Computed values

1. CoAu₂Zn₅ in I4/mmm: DFT (r2SCAN) density of states at the Fermi level 0.23 per eV per atom
2. B2 NiZn: DFT (r2SCAN) density of states at the Fermi level 0.39 per eV per atom
3. SrReO2N in Pmma: DFT (r2SCAN) density of states at the Fermi level 0.24 per eV per atom
4. Y₈IrZn₂ in C2/m: DFT (r2SCAN) density of states at the Fermi level 0.54 per eV per atom
5. Sr₂RhCu in R3m: r²SCAN+rVV10 density of states at the Fermi level 0.59 per eV per atom
6. GdIr₂Si₂ in P4/nmm: DFT (r2SCAN) density of states at the Fermi level 0.41 per eV per atom
7. ZrNbNiSi₂ in C2/m: DFT (r2SCAN) density of states at the Fermi level 0.48 per eV per atom
8. Cs₂Cu₂CrTe₄ in C2/m: r²SCAN+rVV10 density of states at the Fermi level 0.30 per eV per atom